Calculated properties

LiCu7O4 in C2/m, #12; GGA-PBEsol; volume per atom: 12.4 Å³ per atom
Sr4PdAg3 in Pmm2, #25; r²SCAN; heat of formation: -0.37 eV per atom
Y2ScZrP4 in P2/m; r²SCAN; abs. cross section per particle volume (small sphere in water, 400–700 nm): 12 μm²/μm³; abs. cross section per particle volume (small sphere in water, 700–1350 nm): 8.9 μm²/μm³
GeIrSe4 in C2/m, #12; r2SCAN+rVV10; bulk modulus B0: 50 GPa